DFT results

Pt₃YP in I4mm by r²SCAN => energy above hull 0.0 meV/atom, cohesive energy 6.01 eV/atom, states at Fermi level 0.35 per eV per atom, unenhanced Sommerfeld coefficient 4.15 mJ/(mol K²), density 13.52 g/cm³, formation energy with spin-orbit coupling -1.078 eV/atom
AgScLa₂O in P4/mmm by r²SCAN => energy above hull 91 meV/atom, cohesive energy 4.84 eV/atom, states at Fermi level 0.90 per eV per atom, unenhanced Sommerfeld coefficient 10.60 mJ/(mol K²), density 6.38 g/cm³
YIrAl4 in Pmma by r²SCAN => energy above hull 99 meV/atom, cohesive energy 5.01 eV/atom, states at Fermi level 0.25 per eV per atom, unenhanced Sommerfeld coefficient 3.54 mJ/(mol K²), density 5.95 g/cm³, formation energy with spin-orbit coupling -0.731 eV/atom
ZnAu₄Mg₂Ge in R-3m by r²SCAN => energy above hull 85 meV/atom, cohesive energy 3.12 eV/atom, states at Fermi level 0.28 per eV per atom, unenhanced Sommerfeld coefficient 5.28 mJ/(mol K²), density 11.82 g/cm³, formation energy with spin-orbit coupling -0.310 eV/atom
CuPd₃Ca₂As₄ in P-4m2 by r²SCAN => energy above hull 50 meV/atom, cohesive energy 3.91 eV/atom, states at Fermi level 0.31 per eV per atom, unenhanced Sommerfeld coefficient 7.3 mJ/(mol K²), density 6.73 g/cm³
CrTa₂Ti in P4/mmm by r²SCAN => energy above hull 107 meV/atom, cohesive energy 5.92 eV/atom, states at Fermi level 1.28 per eV per atom, unenhanced Sommerfeld coefficient 12.12 mJ/(mol K²), density 11.88 g/cm³, formation energy with spin-orbit coupling 0.089 eV/atom
Mn2TaAl in P4/mmm by r²SCAN => energy above hull 60 meV/atom, cohesive energy 4.68 eV/atom, states at Fermi level 0.44 per eV per atom, unenhanced Sommerfeld coefficient 4.12 mJ/(mol K²), density 9.11 g/cm³, formation energy with spin-orbit coupling -0.185 eV/atom
ZnPdY₂ in P4/mmm by r²SCAN => energy above hull 19 meV/atom, cohesive energy 4.09 eV/atom, states at Fermi level 0.61 per eV per atom, unenhanced Sommerfeld coefficient 5.80 mJ/(mol K²), density 6.62 g/cm³